Computed values

Within r2SCAN, RuNa$_{2}$TeO$_{6}$ (#146) is found to have a Curie point T$_{c}$ of 33 K, a MFA critical temperature T$_{c}$ of 67 K, a Weiss temperature of 67 K and a magnon bandwidth W of 26 meV. Within r2SCAN, the manganese hafnium sulfide Mn$_{2}$HfS$_{4}$ (#91) is found to have a Curie point T$_{c}$ of 186 K, a MFA critical temperature T$_{c}$ of 304 K, a Weiss temperature of -439 K and a magnon bandwidth W of 35 meV.